GGA-PBE gives tetragonal Sr2HfZrO6 in I4/m a unit-cell volume of 280.6 Å³ and a number of formula units Z of 2. r2SCAN meta-GGA predicts that orthorhombic TiC in Cmmm has a unit cell volume of 42.53 Å³ and a number of atoms in the cell of 4. r2SCAN+rVV10 predicts that tetragonal CsHgCl2 in I4/mmm has a volume of the conventional unit cell (Z = 4) of 515.0 Å³ and a volume per atom of 32.19 Å³. HSE06 hybrid DFT predicts that BaSrPt2Ni2 in Imm2 has a unit-cell volume of 227.0 Å³ and a number of atoms in the cell of 12. r2SCAN+rVV10 gives Ge3TeSe2 in P3m1 a cell volume V of 145.6 Å³, a number of atoms in the cell of 6 and a volume per atom of 24.27 Å³. r2SCAN meta-GGA gives Nb2VSiGe5 in C2 a conventional cell volume of 276.3 Å³, a number of atoms in the cell of 18 and a volume per atom of 15.35 Å³. r2SCAN meta-GGA gives hcp Cu a unit cell volume (2 atoms) of 22.90 Å³. GGA-PBE predicts that tetragonal VCr2Os2 in I4/mmm has a cell volume V (10 atoms) of 130.6 Å³ and a volume per atom of 13.06 Å³. HSE06 hybrid DFT gives tetragonal ZrTe in I4_1md a cell volume of 190.1 Å³ and a number of atoms in the cell of 8. GGA-PBEsol gives FeCo2InGa3 in C2/m (remark: doubtful) a volume of the unit cell of 193.1 Å³ and a number of formula units Z of 2. r2SCAN meta-GGA gives Cu4Hg2Ge2Te7S in P1 a volume of the conventional unit cell (16 atoms) of 440.4 Å³ and a volume per atom of 27.53 Å³. PET-OMAD-S (machine-learned potential) predicts that cubic Ti2C has a unit cell volume (Z = 16) of 625.0 Å³ and a volume per atom of 13.02 Å³. PBE+U predicts that hexagonal GdRh3Pd2 in P6_322 has a conventional cell volume (Z = 2) of 196.6 Å³. r2SCAN meta-GGA gives cubic PaIrSn in F-43m a cell volume of 286.8 Å³ and a number of atoms in the cell of 12. optPBE-vdW gives trigonal In5Cu in P-3m1 a unit cell volume (Z = 1) of 152.9 Å³. r2SCAN+SOC predicts that tetragonal TaRu2In in P4/mmm has a unit cell volume (4 atoms) of 64.31 Å³ and a volume per atom of 16.08 Å³. PET-OMat-S+D3(BJ) (machine-learned potential) gives n-decane (C10H22) a volume of the conventional unit cell (32 atoms) of 243.6 Å³. WC predicts that D03 Fe3Ga has a unit cell volume (Z = 4) of 185.2 Å³ and a volume per atom of 11.58 Å³. r2SCAN+rVV10 gives tetragonal AgCuHgGeS4 in I-4 a volume of the unit cell (16 atoms) of 337.6 Å³. r2SCAN+D3(BJ) gives monoclinic W4Se7Te in Pm a unit cell volume of 254.2 Å³, a number of formula units Z of 1 and a volume per atom of 21.19 Å³. HSE06 hybrid DFT predicts that orthorhombic La4CoBi2 in Cmmm has a volume of the unit cell of 430.7 Å³, a number of atoms in the cell of 14 and a volume per atom of 30.77 Å³. r2SCAN+rVV10 gives Y7IrBr12 in R-3 a unit cell volume (hexagonal axes, 60 atoms) of 1867 Å³. r2SCAN meta-GGA gives triclinic K24Ag7InF48 in P-1 a unit cell volume of 1323 Å³, a number of formula units Z of 1 and a volume per atom of 16.54 Å³. DFT-LDA predicts that LaSbO4 in I41/a has a cell volume (24 atoms) of 329.0 Å³. MACE-MPA-0 (machine-learned potential) gives monoclinic BSiGeP in Cc a cell volume of 253.6 Å³, a number of atoms in the cell of 16 and a volume per atom of 15.85 Å³. r2SCAN meta-GGA gives ThUSb2S2 in P4/nmm a cell volume V of 301.0 Å³ and a number of formula units Z of 2. DFT-LDA predicts that monoclinic Ni4Cd3Si3 in Pm has a conventional cell volume (Z = 1) of 141.4 Å³. r2SCAN+rVV10 gives orthorhombic PdTe4 in Pmna a volume of the unit cell (10 atoms) of 281.1 Å³ and a volume per atom of 28.11 Å³. r2SCAN+rVV10 gives antifluorite Na2S in Fm-3m a conventional cell volume (Z = 4) of 272.6 Å³ and a volume per atom of 22.72 Å³. WC predicts that tetragonal MoCo4Ga3 in P4/mmm has a volume of the conventional unit cell (8 atoms) of 95.05 Å³. PET-MAD-S 1.6 (machine-learned potential) predicts that orthorhombic K8NaLi3Sb4 in Imm2 has a unit cell volume of 1130 Å³, a number of formula units Z of 2 and a volume per atom of 35.31 Å³. PET-OMAD-S (machine-learned potential) gives tetragonal Be4CdTe5 in I-4m2 a volume of the conventional unit cell of 485.0 Å³ and a number of atoms in the cell of 20.